Computed values

Li2SiF6 in P321 by DFT (r2SCAN) → Li root mean square displacement (1D RMSD) at 0 K 0.090 Å, Si root mean square displacement (1D RMSD) at 0 K 0.044 Å, F root mean square displacement (1D RMSD) at 0 K 0.060 Å
beta-Y2Si2O7 in C2/m, P on Si's site by DD-RSH-CAM → E(+/-) - E_VBM 7.11 eV, E_CBM - E(+/-) 1.52 eV
NbVN2 in P-6m2, #187 by DFT (r2SCAN) → lattice constant a 2.879 Å, lattice constant c 16.08 Å
Hf4NiGe in I422, #97 by DFT (r2SCAN) → L* 76, CIE a* 7, CIELAB b* 4, C* (CIELAB color) 8
MnNiPdAl in I-4m2, #119 by DFT (r2SCAN) → mean Bader effective charge Q_B of Mn 0.69 e, mean Bader effective charge Q_B of Ni -0.75 e, mean Bader effective charge Q_B of Pd -1.60 e, mean Bader effective charge Q_B of Al 1.66 e
Ir6Sn5B2 in P-62m, (10-10) surface, ending in Sn over Sn and 2 Ir by DFT (r2SCAN) → outward relaxation of surface Sn atoms relative to the slab center 0.26 Å
ordered Hf1.5Zr0.5N in C2/m, #12, (10-1) facet by the study of adsorption in HSE06 (starting from r²SCAN's structures) → HSE06 adsorption energy of H -1.602 eV
Zr3Ti2Zn in P4/mmm, #123 by DFT (r2SCAN) → d ln μ/d ln V of the magnetic moment μ 0.94, bulk modulus under hydrostatic loading 96.3 GPa